Crystal  Symmetry  Functional  Optical absorption per unit volume of a small spherical particle in water between 400 and 700 nm [μm²/μm³]  Optical absorption per unit volume of a small spherical particle in water between 700 and 1350 nm [μm²/μm³]
orthorhombic AsTe<sub>2</sub>  #62  r²SCAN+rVV10  13  3.3
tetragonal ZrIn  #141  r2SCAN  14  4.7
orthorhombic Sr<sub>3</sub>Pd<sub>2</sub>Au<sub>2</sub>Ge<sub>4</sub>  #71  r2SCAN  25  10
orthorhombic ScAgGe  #62  r2SCAN  13  2.9
tetragonal La<sub>2</sub>PdAl<sub>10</sub>  #139  r2SCAN  11  3.8
orthorhombic Sr<sub>5</sub>CaMg<sub>6</sub>  #71  r2SCAN  35  9.9
orthorhombic Ti<sub>3</sub>PtC  #63  r2SCAN  15  4.6
tetragonal NbPd<sub>6</sub>Sn  #123  r2SCAN  11  3.0